Simulation summary

PBE+D4 predicts that rock-salt NaBr (Fm-3m) (at 4 GPa) has a harmonic mean of the directional hole effective masses of 0.868 m_e.
GFN1-xTB (tight binding) predicts that ZrSi5N8 (I-4) (biaxially strained by +1.5% in the (001) plane) (remark: doubtful) has a harmonic mean of the directional hole effective masses of 3.220 m_e.